First-principles data

the PbS(100)/orthorhombic BaTiO3(010) heterojunction, coincidence cell 2 was studied in r²SCAN+rVV10 with HSE06 band edges, where its valence band lineup (film measured from the substrate) equals 2.66 eV and its conduction band lineup (film measured from the substrate) equals -0.414 eV.
Fm-3m SrF2(110) on P3121 BaZnO2(01-12) was studied in r²SCAN+rVV10 with HSE06 band edges, where its valence band lineup (film measured from the substrate) equals -3.40 eV and its conduction band lineup (film measured from the substrate) equals 1.69 eV.
Within r²SCAN+rVV10 with HSE06 band edges, R-3m AgScO2(01-12) on P21/c TaON(11-1) is found to have a valence band lineup (film measured from the substrate) of -0.157 eV and a conduction band lineup (film measured from the substrate) of 0.288 eV.
Within r²SCAN+rVV10 with HSE06 band edges, the Ar(110)/LuNbO4(010) heterojunction is found to have a valence band lineup (film measured from the substrate) of -2.43 eV and a conduction band lineup (film measured from the substrate) of 2.78 eV.
Within r²SCAN+rVV10 with HSE06 band edges, the YNiSb(100)/ThOTe(001) heterojunction is found to have a valence band lineup (film measured from the substrate) of 0.940 eV and a conduction band lineup (film measured from the substrate) of 0.800 eV.
I-42d CuInSe2(101) on I-42d CdSiAs2(101) was studied in r²SCAN+rVV10 with dielectric-dependent hybrid r²SCAN band edges (remark: this method missed its lab check), where its valence band lineup (film measured from the substrate) equals -0.37 eV and its conduction band lineup (film measured from the substrate) equals -1.14 eV.
Within r²SCAN+rVV10 with HSE06 band edges, the Ba2ZnSb2(010)/Sb2Te2Se(0001) heterojunction is found to have a valence band lineup (film measured from the substrate) of 0.553 eV and a conduction band lineup (film measured from the substrate) of 0.962 eV.
the Ge(100)/BaSnO3(100) heterojunction was studied in r²SCAN+rVV10 with HSE06 band edges, where its valence band lineup (film measured from the substrate) equals 2.83 eV and its conduction band lineup (film measured from the substrate) equals 0.917 eV.
Within r²SCAN+rVV10 with HSE06 band edges, F-43m BAs(111)B on P63/mmc K3P(10-10) is found to have a valence band lineup (film measured from the substrate) of 0.530 eV and a conduction band lineup (film measured from the substrate) of 1.41 eV.
I4/mmm Pr2O2Te(103) on P-3m1 BaMg2As2(0001) was studied in r²SCAN+rVV10 with HSE06 band edges (remark: 4f levels left out), where its valence band lineup (film measured from the substrate) equals -0.43 eV and its conduction band lineup (film measured from the substrate) equals 0.24 eV.
Within r²SCAN+rVV10 with HSE06 band edges, Fdd2 PdF4(110) on R-3 CrBr3(0001) is found to have a valence band lineup (film measured from the substrate) of -1.13 eV and a conduction band lineup (film measured from the substrate) of -1.18 eV.
Within r²SCAN+rVV10 with HSE06 band edges, the Pb2ZrTiO6(100) [perovskite (110)]/Na2S5(110) heterojunction is found to have a valence band lineup (film measured from the substrate) of -1.03 eV.